Simulation summary

compound	space group	case	method	V/N [Å^3/atom]
Sb0.75Bi0.25Te	P-3m1	random alloy	r²SCAN+rVV10	33.1